r²SCAN run on Ir2LaSi (#141) finished: energy above the hull (EAH) = 0.0 meV per atom, cohesive energy of the solid = 6.79 eV/atom, density of states at the Fermi energy = 0.33 per eV per atom, bare electronic specific heat coefficient γ = 3.16 mJ/(mol K²), density ρ = 12.06 g/cc, spin-orbit-corrected formation energy per atom = -1.054 eV/atom
PBEsol+DMFT run on I6NbRb2 (#225) finished: electronic specific heat coefficient = 63.054 mJ/(mol K²)
r²SCAN run on Ba3In2Rh (#15) finished: energy above the hull (EAH) = 37 meV per atom, cohesive energy of the solid = 3.17 eV/atom, density of states at the Fermi energy = 0.63 per eV per atom, bare electronic specific heat coefficient γ = 8.94 mJ/(mol K²), density ρ = 5.39 g/cc
r²SCAN run on NbPdSi (Pnma) finished: energy above the hull (EAH) = 0.0 meV per atom, cohesive energy of the solid = 5.78 eV/atom, density of states at the Fermi energy = 0.55 per eV per atom, bare electronic specific heat coefficient γ = 3.90 mJ/(mol K²), density ρ = 8.36 g/cc
PBEsol+DMFT run on Cs2AgCuBr6 (I4/mmm) finished: electronic specific heat coefficient = 5.78 mJ/(mol K²)
r²SCAN run on BaPt2SnZn (#119) finished: energy above the hull (EAH) = 89 meV per atom, cohesive energy of the solid = 4.37 eV/atom, density of states at the Fermi energy = 0.51 per eV per atom, bare electronic specific heat coefficient γ = 6.00 mJ/(mol K²), density ρ = 10.4 g/cc, spin-orbit-corrected formation energy per atom = -0.713 eV/atom
r²SCAN run on Mn3NiP4 (Pm) finished: energy above the hull (EAH) = 20 meV per atom, cohesive energy of the solid = 4.02 eV/atom, density of states at the Fermi energy = 0.41 per eV per atom, bare electronic specific heat coefficient γ = 7.68 mJ/(mol K²), density ρ = 5.92 g/cc
r²SCAN run on CoGe2Pt (#26) finished: energy above the hull (EAH) = 8 meV per atom, cohesive energy of the solid = 4.85 eV/atom, density of states at the Fermi energy = 0.17 per eV per atom, bare electronic specific heat coefficient γ = 1.60 mJ/(mol K²), density ρ = 11.38 g/cc, spin-orbit-corrected formation energy per atom = -0.290 eV/atom
r²SCAN run on Ca3IrN3 (Cmcm) finished: constant-volume heat capacity at 50 K = 24.5 J/(mol K), constant-volume heat capacity at 100 K = 69.3 J/(mol K), constant-volume heat capacity at 200 K = 121.1 J/(mol K), constant-volume heat capacity at 298 K = 144.2 J/(mol K), constant-volume heat capacity at 600 K = 165.2 J/(mol K), constant-volume heat capacity at 1000 K = 171.5 J/(mol K)
r2SCAN+U, quasi-harmonic to first order, at constant pressure, with the electrons' part, if any run on CrO6ScTe (#163) finished: C_P (r²SCAN+U, T = 300 K) = 162.0 J/(mol K)
r²SCAN run on Cr7Ti6 (#166) finished: energy above the hull (EAH) = 137 meV per atom, cohesive energy of the solid = 3.90 eV/atom, density of states at the Fermi energy = 0.83 per eV per atom, bare electronic specific heat coefficient γ = 25.3 mJ/(mol K²), density ρ = 6.01 g/cc
r²SCAN run on C2Cl3Gd4 (#62) finished: energy above the hull (EAH) = 0.0 meV per atom, cohesive energy of the solid = 5.46 eV/atom, density of states at the Fermi energy = 0.21 per eV per atom, bare electronic specific heat coefficient γ = 4.50 mJ/(mol K²), density ρ = 6.45 g/cc
r²SCAN run on Ba4O12Sb3Sr (#229) finished: energy above the hull (EAH) = 66 meV per atom, cohesive energy of the solid = 4.99 eV/atom, density of states at the Fermi energy = 0.11 per eV per atom, bare electronic specific heat coefficient γ = 5.4 mJ/(mol K²), density ρ = 6.46 g/cc, spin-orbit-corrected formation energy per atom = -2.399 eV/atom
r²SCAN run on PdY3 (#63) finished: energy above the hull (EAH) = 22 meV per atom, cohesive energy of the solid = 4.57 eV/atom, density of states at the Fermi energy = 0.85 per eV per atom, bare electronic specific heat coefficient γ = 8.04 mJ/(mol K²), density ρ = 5.52 g/cc
PBEsol+DMFT run on 1T-CNb2S2, at 1 GPa finished: electronic specific heat coefficient = 3.235 mJ/(mol K²)
r²SCAN run on ordered Mg0.75Hg0.25 (#155) finished: energy above the hull (EAH) = 39 meV per atom, cohesive energy of the solid = 1.54 eV/atom, density of states at the Fermi energy = 0.37 per eV per atom, bare electronic specific heat coefficient γ = 0.87 mJ/(mol K²), density ρ = 5.26 g/cc, spin-orbit-corrected formation energy per atom = -0.175 eV/atom [experiment: Mg3Hg (phase not stated): formation enthalpy = -84.5 kJ/mol, or -0.219 eV/atom (298 K, Knudsen effusion mass spectrometry)]